Calculations on C9H7NO (space group P21/c, No. 14) with r2SCAN+rVV10 yield a carbon 2p occupation number per atom of 2.8, a DOS-weighted average of E − E_VBM over occupied C 2p states of -5.01 eV, a hydrogen 1s occupation number per atom of 0.7, a DOS-weighted average of E − E_VBM over occupied H 1s states of -6.26 eV, an oxygen 2p occupation number per atom of 4.6 and a DOS-weighted average of E − E_VBM over occupied O 2p states of -5.59 eV.